r2SCAN run on HfCu2Zn4 (I4/mmm) finished: states at Fermi level with spin-orbit coupling = 0.44 per eV per atom, cohesive energy with spin-orbit coupling = 2.93 eV/atom
PBEsol run on Rb2Li3I5 (C2/m) finished: transverse speed of sound in a polycrystal = 1.268 km/s, elastic Debye temperature = 128.6 K
r2SCAN run on MnRh2Al3 (P4/mmm) finished: states at the Fermi level per eV per atom of its element (Mn 3d) = 0.53, states at the Fermi level per eV per atom of its element (Rh 4d) = 0.18, states at the Fermi level per eV per atom of its element (Al 3p) = 0.13
r2SCAN run on KCuTiS3 (P21/m) finished: field gradient Vzz (K) = -1.46 ×10²¹ V/m², field gradient's asymmetry (K) = 0.53, quadrupole coupling size (K) = 2.13 MHz, highest NQR line (K) = 1.11 MHz, field gradient Vzz (Cu) = 1.52 ×10²¹ V/m², field gradient's asymmetry (Cu) = 0.39
r2SCAN+rVV10 shifted to the HSE06 gap run on C8H13N2O5P (Pc) finished: onset of direct absorption at 1 per μm = 4.76 eV, calculated onset above band gap = 0.35 eV, onset of direct absorption at 10 per μm = 4.91 eV, direct absorption at 589 nm = 0.00 per μm, efficiency of an ideal solar cell 0.5 μm thick by direct absorption = 0.0 %
WC run on In4N3P (Cc) (remark: doubtful: it includes the strain energy of another functional's geometry) finished: formation energy = -0.1 eV per atom
LDA run on RbZnP (P63/mmc) finished: elastic Debye temperature = 308.3 K
HSE06 run on CdBe4S2Se3 (Imm2) (remark: doubtful) finished: hole mass (harmonic mean over directions) = 0.557 m_e
r2SCAN+rVV10 run on NaAgRe2O8 (C2/m) finished: energy above hull = 73 meV/atom, cohesive energy = 5.23 eV/atom, density = 5.89 g/cm³, formation energy with spin-orbit coupling = -1.625 eV/atom
r2SCAN run on Mo2C (Pnnm), (010) slab, top layer Mo, then C finished: outer atoms move out from slab middle (Mo) = -0.24 Å
r2SCAN+rVV10 run on Ba2SrAs2 (P21/c) finished: energy above hull = 38 meV/atom, cohesive energy = 3.82 eV/atom, density = 4.57 g/cm³
r2SCAN run on LaZnIn3 (I4mm) finished: electrons per atom (filled shells, La 5d) = 2.2, band centre from the Fermi level (filled shells, La 5d) = -2.29 eV, electrons per atom (filled shells, La 4f) = 0.2, band centre from the Fermi level (filled shells, La 4f) = -1.28 eV, electrons per atom (filled shells, Zn 3d) = 9.9, band centre from the Fermi level (filled shells, Zn 3d) = -8.02 eV